First-principles data

| Formula | Symmetry | Functional | Remark | Result |
|---|---|---|---|---|
| orthorhombic CaMg2Te3 | Immm | r2SCAN | - | volume of the conventional unit cell 341.4 Å³; number of formula units Z 2 |
| tetragonal Ag2GeMgS4 | I-42m | AM05 | - | volume of the conventional unit cell (16 atoms) 353.2 Å³; volume per atom 22.07 Å³ |
| PbCd2Te3 | Pmn21 | PBEsol | - | unit cell volume (Z = 2) 444.5 Å³; volume per atom 37.04 Å³ |
| cubic BaSnO3 | Pm-3m | SevenNet-0 (machine-learned potential) | - | volume of the unit cell 73.43 Å³; number of formula units Z 1; volume per atom 14.69 Å³ |
| Hf4PtSe5Te5 | P3m1 | rev-vdW-DF2 | - | volume of the conventional unit cell 401.2 Å³; number of formula units Z 1; volume per atom 26.75 Å³ |
| tetragonal BeSb2Si | I-42d | r2SCAN+rVV10 | - | cell volume (Z = 4) 389.1 Å³ |
| tetragonal CuIn4Ni | P4/mmm | PET-MAD-S 1.6 (machine-learned potential) | - | unit cell volume 121.0 Å³; number of atoms in the cell 6 |
| tetragonal BaLi2P2 | I4/mmm | r2SCAN | - | conventional cell volume (10 atoms) 199.1 Å³ |
| α-BiB3O6 | C2 | RPBE | it relaxed far from the starting structure | volume of the unit cell 263.0 Å³; number of formula units Z 2; volume per atom 13.15 Å³ |
| Ba2Au2O5 | P42/m | PBE | - | conventional cell volume 321.7 Å³; number of formula units Z 2 |
| monoclinic GeRb2S3 | C2/m | r2SCAN+rVV10 | - | volume of the unit cell 719.0 Å³; number of formula units Z 4 |
| monoclinic NiSi8Ti7 | Pm | r2SCAN | - | volume of the unit cell (Z = 1) 231.0 Å³ |
| rhombohedral Ta2W3 | R-3m | r2SCAN | - | cell volume (hexagonal axes, 15 atoms) 249.2 Å³ |
| hcp Rh | - | PBEsol | - | cell volume (2 atoms) 26.98 Å³; volume per atom 13.49 Å³ |
| orthorhombic ordered Sn0.25Ge0.75Te | Amm2 | rVV10 | doubtful: it relaxed to a cell whose proportions differ from the given one's by over 8% | unit cell volume 489.9 Å³; number of atoms in the cell 16 |
| tetragonal Fe2NiTi3 | P4/mmm | HISS | - | cell volume 76.56 Å³; number of atoms in the cell 6; volume per atom 12.76 Å³ |